Simulation summary

With r²SCAN, we obtain for WMoCo<sub>6</sub> [P-6m2] an energy above the ground-state hull of 97 meV atom⁻¹, an atomization energy per atom of 5.15 eV/atom, a total density of states (TDOS) at E<sub>F</sub> of 0.66 per eV per atom, a bare linear specific-heat coefficient γ<sub>b</sub> of 12.40 mJ/(mol K²), a volumetric mass density of 11.42 g/cm³ and a spin-orbit-corrected formation energy per atom of 0.098 eV/atom.
With r²SCAN, we obtain for PtIrO4 [Cmmm] an energy above the ground-state hull of 29 meV atom⁻¹, an atomization energy per atom of 4.79 eV/atom, a total density of states (TDOS) at E<sub>F</sub> of 0.32 per eV per atom, a bare linear specific-heat coefficient γ<sub>b</sub> of 4.56 mJ/(mol K²), a volumetric mass density of 11.56 g/cm³ and a spin-orbit-corrected formation energy per atom of -0.791 eV/atom.
Calculations on TaPdGa [I4mm] with r²SCAN yield an energy above the ground-state hull of 74 meV atom⁻¹, an atomization energy per atom of 5.38 eV/atom, a total density of states (TDOS) at E<sub>F</sub> of 0.37 per eV per atom, a bare linear specific-heat coefficient γ<sub>b</sub> of 2.64 mJ/(mol K²), a volumetric mass density of 12.8 g/cm³ and a spin-orbit-corrected formation energy per atom of -0.408 eV/atom.
Calculations on Au<sub>4</sub>SnBi<sub>2</sub>Sb [I4/mmm] with r2SCAN+rVV10 yield an energy above the ground-state hull of 46 meV atom⁻¹, an atomization energy per atom of 3.33 eV/atom, a total density of states (TDOS) at E<sub>F</sub> of 0.40 per eV per atom, a bare linear specific-heat coefficient γ<sub>b</sub> of 7.60 mJ/(mol K²), a volumetric mass density of 12.54 g/cm³ and a spin-orbit-corrected formation energy per atom of 0.032 eV/atom.
Calculations on Au<sub>3</sub>GeP<sub>7</sub> [P2<sub>1</sub>/m] with r²SCAN yield an energy above the ground-state hull of 23 meV atom⁻¹, an atomization energy per atom of 3.55 eV/atom, a total density of states (TDOS) at E<sub>F</sub> of 0.07 per eV per atom, a bare linear specific-heat coefficient γ<sub>b</sub> of 1.9 mJ/(mol K²), a volumetric mass density of 7.14 g/cm³ and a spin-orbit-corrected formation energy per atom of -0.115 eV/atom.
Calculations on Rh<sub>2</sub>Zn<sub>6</sub>Ga [C2/m] with r²SCAN yield an energy above the ground-state hull of 51 meV atom⁻¹, an atomization energy per atom of 2.83 eV/atom, a total density of states (TDOS) at E<sub>F</sub> of 0.29 per eV per atom, a bare linear specific-heat coefficient γ<sub>b</sub> of 6.21 mJ/(mol K²) and a volumetric mass density of 8.97 g/cm³.
With r²SCAN, we obtain for KIrV<sub>2</sub>O<sub>8</sub> [C2/m] an energy above the ground-state hull of 47 meV atom⁻¹, an atomization energy per atom of 5.33 eV/atom, a total density of states (TDOS) at E<sub>F</sub> of 0.15 per eV per atom, a bare linear specific-heat coefficient γ<sub>b</sub> of 4.3 mJ/(mol K²), a volumetric mass density of 4.08 g/cm³ and a spin-orbit-corrected formation energy per atom of -2.000 eV/atom.
With r²SCAN, we obtain for Ni<sub>14</sub>GaSi [P4/mmm] an energy above the ground-state hull of 31 meV atom⁻¹, an atomization energy per atom of 4.69 eV/atom, a total density of states (TDOS) at E<sub>F</sub> of 1.17 per eV per atom, a bare linear specific-heat coefficient γ<sub>b</sub> of 44.0 mJ/(mol K²) and a volumetric mass density of 8.95 g/cm³.